rhombohedral PrAgAl2 in R-3m | r2SCAN meta-GGA | ρ_calc 6.05 g/cc | formation energy ΔEcp relative to the most competing phases 16 meV atom⁻¹ | DOS(EF) 0.55 per eV per atom
monoclinic MnBr2·2H2O in C2/m | r²SCAN+U+rVV10 | ρ_calc 3.22 g/cc [measured: density 3.102 g/cm³ (single crystal, 298 K, X-ray density, X-ray Weissenberg)]
rhombohedral CaBi2Se4 in R-3m | vdW-DF3-opt2 | ρ_calc 6.54 g/cc | formation energy ΔEcp relative to the most competing phases 19 meV atom⁻¹
a-Al13.7Zr12.3Ta8.2O65.8 | r²SCAN+rVV10 (remark: a learned potential made the glass) | volumetric mass density 5.534 g/cc | elastic modulus (E) 133.781 GPa | average cation coordination number 5.655 | average bond length 1.999 Å | formation energy -3.312 eV/atom
hexagonal CeRhIn in P-62m | r2SCAN meta-GGA | ρ_calc 8.88 g/cc | formation energy ΔEcp relative to the most competing phases 34 meV atom⁻¹ | atomisation energy per atom 4.72 eV/atom | DOS(EF) 1.54 per eV per atom
a-GaTeSe (atomic ratio Ga:Te:Se = 27:59:14) | r²SCAN+rVV10 (remark: a learned potential made the glass) | volumetric mass density 5.286 g/cc | elastic modulus (E) 23.500 GPa | CN_avg 2.873 | average bond length 2.639 Å | formation energy -0.230 eV/atom
a-Si15.2Zn14.8B10O60.1 | r²SCAN+rVV10 (remark: a learned potential made the glass) | volumetric mass density 3.242 g/cc | elastic modulus (E) 61.651 GPa | average cation coordination number 3.879 | average bond length 1.724 Å | formation energy -2.430 eV/atom
rhombohedral Hf6Al7 in R-3m | r2SCAN meta-GGA | ρ_calc 8.89 g/cc | formation energy ΔEcp relative to the most competing phases -12 meV atom⁻¹ | atomisation energy per atom 5.40 eV/atom | DOS(EF) 0.39 per eV per atom